{"compound": "α-cristobalite SiO2", "method": "non-SCC DFTB (tight binding)", "cell volume V (Z = 4) [Å³]": 162.2}
{"compound": "Pt2Mo-type VNi2", "space_group": "Immm", "method": "GGA-PBEsol", "cell volume V (6 atoms) [Å³]": 65.93}
{"compound": "BaCa2LaIr", "space_group": "P4/mmm", "method": "GGA-PBEsol", "cell volume V (Z = 1) [Å³]": 180.5}
{"compound": "CdHg3Te4", "space_group": "I-42m", "method": "PET-OMat-S (machine-learned potential)", "cell volume V [Å³]": 590.5, "number of atoms in the cell": 16}
{"compound": "Bi2PtSe2", "space_group": "R-3m", "method": "r2SCAN+D3", "cell volume V (hexagonal axes) [Å³]": 376.2, "number of formula units Z": 3}
{"compound": "B4AlAs5", "space_group": "Imm2", "method": "PET-OMAD-S (machine-learned potential)", "cell volume V [Å³]": 304.2, "number of atoms in the cell": 20}
{"compound": "Fe3Al4", "space_group": "I4/mmm", "method": "SOGGA", "cell volume V (14 atoms) [Å³]": 172.9}
{"compound": "CuMoO4", "space_group": "C2/c", "method": "PET-OMat-S (machine-learned potential)", "cell volume V (Z = 4) [Å³]": 294.7}
{"compound": "greenockite (CdS)", "method": "PBEsol+D3", "cell volume V [Å³]": 96.97, "number of formula units Z": 2, "volume per atom [Å³]": 24.24}
{"compound": "C6Br6", "space_group": "P2_1/c", "method": "PET-MAD-S 1.6+D3(BJ) (machine-learned potential)", "cell volume V (24 atoms) [Å³]": 499.7}
{"compound": "α-Sn", "space_group": "Fd-3m", "method": "r2SCAN+D3(BJ)", "cell volume V [Å³]": 278.3, "number of atoms in the cell": 8}
{"compound": "Co2Ga2Ge", "space_group": "P-4c2", "method": "GGA-PBE", "cell volume V (20 atoms) [Å³]": 277.2}
{"compound": "Rb2Cu2ZrS4", "space_group": "C2/m", "method": "HSE", "cell volume V [Å³]": 398.9, "number of atoms in the cell": 18}
{"compound": "HgTe2I", "space_group": "Pmma", "method": "GGA-PBEsol", "cell volume V (8 atoms) [Å³]": 259.9}
{"compound": "spinel CoCr2O4", "space_group": "Fd-3m", "method": "r2SCAN+U", "cell volume V [Å³]": 582.4, "number of formula units Z": 8}
{"compound": "K3Ba70(BO3)24P23", "space_group": "P-3", "method": "r²SCAN", "cell volume V (192 atoms) [Å³]": 4349}